Calculated properties

According to PBEsol+DMFT, V substituting for Pt in ZrPtSe2Te2 [P-3m1] (1 in 4) has a largest lasting moment of a d shell in the paramagnet of 1.305 μB and a largest instantaneous moment of a d shell of 2.219 μB.

According to PBEsol+DMFT, Al1 Cu2 Ti1 [P4/mmm, #123] (ordered P4/mmm structure with 67% unlike-atom pairs) has a largest lasting moment of a d shell in the paramagnet of 0.311 μB, a largest instantaneous moment of a d shell of 1.704 μB and a mass enhancement of the quasiparticles of 1.210.

According to PBEsol+DMFT, the Mn_{Al} defect in Al1 B2 [P6/mmm, #191] (site fraction 1/24) has a largest lasting moment of a d shell in the paramagnet of 1.915 μB and a largest instantaneous moment of a d shell of 2.593 μB.

According to PBEsol+DMFT, MnPdPt3Zn3 [Pmmm] has a largest lasting moment of a d shell in the paramagnet of 3.956 μB and a largest instantaneous moment of a d shell of 4.052 μB.